Calculated properties

We ran r2SCAN on Nb₄RuPt₃ [Pmmm] and found that its modulus of the ruthenium nuclear quadrupole coupling e²Qq/h is 8.92 MHz and its highest zero-field quadrupole resonance frequency of the Ru nuclei is 2.46 MHz. We ran r2SCAN on Sr₂AlGe [Amm2] and found that its modulus of the germanium nuclear quadrupole coupling e²Qq/h is 10.2 MHz and its highest zero-field quadrupole resonance frequency of the Ge nuclei is 1.59 MHz. We ran r2SCAN on Sc₂NbC₂ [R3̄m] and found that its modulus of the niobium nuclear quadrupole coupling e²Qq/h is 29.4 MHz, its highest zero-field quadrupole resonance frequency of the Nb nuclei is 4.89 MHz, its principal component of the electric field gradient at the carbon site is 0.08 ×10²¹ V/m² and its EFG asymmetry (C) is 0.00. When MgAl2Se4 [R-3m] is calculated with r2SCAN+rVV10, the modulus of the aluminum nuclear quadrupole coupling e²Qq/h is 8.31 MHz and the highest zero-field quadrupole resonance frequency of the Al nuclei is 2.49 MHz. When BaAsSe₃ [Pna2₁] is calculated with r2SCAN+rVV10, the modulus of the arsenic nuclear quadrupole coupling e²Qq/h is 60.9 MHz and the highest zero-field quadrupole resonance frequency of the As nuclei is 33.3 MHz. When CuMgZnF₆ [P4₂nm] is calculated with r2SCAN+U, the modulus of the magnesium nuclear quadrupole coupling e²Qq/h is 5.84 MHz, the highest zero-field quadrupole resonance frequency of the Mg nuclei is 1.61 MHz, the principal component of the electric field gradient at the zinc site is -3.58 ×10²¹ V/m², the EFG asymmetry (Zn) is 0.81, the modulus of the zinc nuclear quadrupole coupling e²Qq/h is 10.6 MHz and the highest zero-field quadrupole resonance frequency of the Zn nuclei is 2.88 MHz. When Ba₂Ag₃ZnSn₄ [P4̄m2] is calculated with r2SCAN, the modulus of the zinc nuclear quadrupole coupling e²Qq/h is 5.15 MHz and the highest zero-field quadrupole resonance frequency of the Zn nuclei is 1.55 MHz. We ran r2SCAN+rVV10 on Cs₃KTh₂Se₆ [C2/m] and found that its modulus of the thorium nuclear quadrupole coupling e²Qq/h is 1131 MHz and its highest zero-field quadrupole resonance frequency of the Th nuclei is 321 MHz. When Na₂Sr₂NpO₆ [C2/m] is calculated with r2SCAN+U, the modulus of the strontium nuclear quadrupole coupling e²Qq/h is 55.6 MHz and the highest zero-field quadrupole resonance frequency of the Sr nuclei is 9.22 MHz. When Sc₃ZnAl [Cmcm] is calculated with r2SCAN, the modulus of the aluminum nuclear quadrupole coupling e²Qq/h is 0.349 MHz and the highest zero-field quadrupole resonance frequency of the Al nuclei is 0.098 MHz. We ran r2SCAN on CaCuAuSi2 [I-4m2] and found that its modulus of the copper nuclear quadrupole coupling e²Qq/h is 2.62 MHz, its highest zero-field quadrupole resonance frequency of the Cu nuclei is 1.31 MHz and its principal component of the electric field gradient at the silicon site is 0.53 ×10²¹ V/m². We ran r2SCAN+rVV10 on Sr₂HgO₂At₂ [C2/m] and found that its modulus of the oxygen nuclear quadrupole coupling e²Qq/h is 7.65 MHz, its highest zero-field quadrupole resonance frequency of the O nuclei is 2.30 MHz and its principal component of the electric field gradient at the astatine site is 16.7 ×10²¹ V/m². When K₂Mg₂O₃ [P2₁/c] is calculated with r2SCAN, the modulus of the magnesium nuclear quadrupole coupling e²Qq/h is 7.59 MHz and the highest zero-field quadrupole resonance frequency of the Mg nuclei is 2.25 MHz. We ran r2SCAN on HfZr₂Ru₅B₂ [P4/mbm] and found that its modulus of the zirconium nuclear quadrupole coupling e²Qq/h is 21.0 MHz, its highest zero-field quadrupole resonance frequency of the Zr nuclei is 6.22 MHz, its principal component of the electric field gradient at the boron site is 0.09 ×10²¹ V/m², its EFG asymmetry (B) is 0.46, its modulus of the boron nuclear quadrupole coupling e²Qq/h is 0.089 MHz and its highest zero-field quadrupole resonance frequency of the B nuclei is 0.046 MHz. We ran r2SCAN+U on Rb₂CuCoCl₆ [C2/m] and found that its modulus of the copper nuclear quadrupole coupling e²Qq/h is 62.9 MHz, its highest zero-field quadrupole resonance frequency of the Cu nuclei is 31.5 MHz, its principal component of the electric field gradient at the cobalt site is 8.47 ×10²¹ V/m², its EFG asymmetry (Co) is 0.31, its modulus of the cobalt nuclear quadrupole coupling e²Qq/h is 86.0 MHz and its highest zero-field quadrupole resonance frequency of the Co nuclei is 18.2 MHz. We ran r2SCAN on Ba₂Ag₂CoO₂Se₂ [I4/mmm] and found that its modulus of the oxygen nuclear quadrupole coupling e²Qq/h is 4.69 MHz, its highest zero-field quadrupole resonance frequency of the O nuclei is 1.37 MHz, its principal component of the electric field gradient at the selenium site is 13.8 ×10²¹ V/m² and its EFG asymmetry (Se) is 0.01. When Zr₃MnRu₂ [P4/mmm] is calculated with r2SCAN, the modulus of the ruthenium nuclear quadrupole coupling e²Qq/h is 6.28 MHz and the highest zero-field quadrupole resonance frequency of the Ru nuclei is 1.88 MHz. When Chevrel phase CaMo₆S₈ is calculated with r2SCAN, the modulus of the molybdenum nuclear quadrupole coupling e²Qq/h is 1.55 MHz and the highest zero-field quadrupole resonance frequency of the Mo nuclei is 0.413 MHz. We ran r2SCAN+U on β-CsCoO₂ and found that its modulus of the cobalt nuclear quadrupole coupling e²Qq/h is 148 MHz and its highest zero-field quadrupole resonance frequency of the Co nuclei is 29.9 MHz. We ran r2SCAN on Au₂GeSb [R3̄m] and found that its modulus of the antimony nuclear quadrupole coupling e²Qq/h is 42.5 MHz and its highest zero-field quadrupole resonance frequency of the Sb nuclei is 12.8 MHz. When ZnMo2O4 [Fd-3m] is calculated with r2SCAN+U, the modulus of the molybdenum nuclear quadrupole coupling e²Qq/h is 0.450 MHz, the highest zero-field quadrupole resonance frequency of the Mo nuclei is 0.131 MHz, the principal component of the electric field gradient at the oxygen site is 3.00 ×10²¹ V/m², the EFG asymmetry (O) is 0.04, the modulus of the oxygen nuclear quadrupole coupling e²Qq/h is 1.86 MHz and the highest zero-field quadrupole resonance frequency of the O nuclei is 0.557 MHz. When TaNbW [Fmm2] is calculated with r2SCAN, the modulus of the niobium nuclear quadrupole coupling e²Qq/h is 24.3 MHz, the highest zero-field quadrupole resonance frequency of the Nb nuclei is 3.93 MHz, the principal component of the electric field gradient at the tungsten site is -7.93 ×10²¹ V/m² and the EFG asymmetry (W) is 0.63. When Zr2Ru5ZnSi2 [P4/mbm] is calculated with r2SCAN, the modulus of the zinc nuclear quadrupole coupling e²Qq/h is 4.01 MHz, the highest zero-field quadrupole resonance frequency of the Zn nuclei is 1.20 MHz, the principal component of the electric field gradient at the silicon site is 0.98 ×10²¹ V/m² and the EFG asymmetry (Si) is 0.03. We ran r2SCAN on TiNiGe₂ [P4/nmm] and found that its modulus of the nickel nuclear quadrupole coupling e²Qq/h is 1.10 MHz and its highest zero-field quadrupole resonance frequency of the Ni nuclei is 0.549 MHz. When Na2Zn(CO3)2 [R-3] is calculated with r2SCAN, the modulus of the oxygen nuclear quadrupole coupling e²Qq/h is 7.96 MHz and the highest zero-field quadrupole resonance frequency of the O nuclei is 2.11 MHz. When CaBiO(PO₄) [P1̄] is calculated with r2SCAN, the modulus of the bismuth nuclear quadrupole coupling e²Qq/h is 812 MHz, the highest zero-field quadrupole resonance frequency of the Bi nuclei is 134 MHz, the principal component of the electric field gradient at the phosphorus site is 1.39 ×10²¹ V/m² and the EFG asymmetry (P) is 0.84. We ran r2SCAN on Na₃Ga₃GeO₈ [R3̄m] and found that its modulus of the gallium nuclear quadrupole coupling e²Qq/h is 14.2 MHz, its highest zero-field quadrupole resonance frequency of the Ga nuclei is 7.15 MHz, its principal component of the electric field gradient at the germanium site is 2.48 ×10²¹ V/m², its EFG asymmetry (Ge) is 0.00, its modulus of the germanium nuclear quadrupole coupling e²Qq/h is 11.8 MHz and its highest zero-field quadrupole resonance frequency of the Ge nuclei is 1.96 MHz. When Mg₃Pd₂Ga [Fd3̄m] is calculated with r2SCAN, the modulus of the palladium nuclear quadrupole coupling e²Qq/h is 93.3 MHz, the highest zero-field quadrupole resonance frequency of the Pd nuclei is 28.0 MHz, the principal component of the electric field gradient at the gallium site is -4.70 ×10²¹ V/m², the EFG asymmetry (Ga) is 0.00, the modulus of the gallium nuclear quadrupole coupling e²Qq/h is 19.4 MHz and the highest zero-field quadrupole resonance frequency of the Ga nuclei is 9.71 MHz. When Cs₅AsS₄Cl₂ [Amm2] is calculated with r2SCAN+rVV10, the modulus of the chlorine nuclear quadrupole coupling e²Qq/h is 2.73 MHz and the highest zero-field quadrupole resonance frequency of the Cl nuclei is 1.38 MHz. When Sc₂ZrZn₃ [P4/mmm] is calculated with r2SCAN, the modulus of the zirconium nuclear quadrupole coupling e²Qq/h is 10.9 MHz and the highest zero-field quadrupole resonance frequency of the Zr nuclei is 3.28 MHz. We ran r2SCAN+rVV10 on CsRb₂H₃ [P3̄m1] and found that its modulus of the rubidium nuclear quadrupole coupling e²Qq/h is 3.30 MHz and its highest zero-field quadrupole resonance frequency of the Rb nuclei is 1.65 MHz. We ran r2SCAN on NaRaTiNbO₆ [F4̄3m] and found that its modulus of the oxygen nuclear quadrupole coupling e²Qq/h is 1.48 MHz and its highest zero-field quadrupole resonance frequency of the O nuclei is 0.443 MHz.